Calculated properties

- HgxGe1−xTe (x = 0.733) in F-43m, No. 216, disordered solid solution: hybrid DFT (HSE06) (remark: The cell didn't keep the structure that is given, since its atoms moved up to 1.0 Å from their sites and it was strained by 5%, so its values are those of a distorted form) calculated VBM–CBM gap 0.90 eV
- GeNi8Sn2 in Immm, No. 71: DFT (r2SCAN) ρ × λ (worst axis) 17.2 ×10⁻¹⁶ Ω m²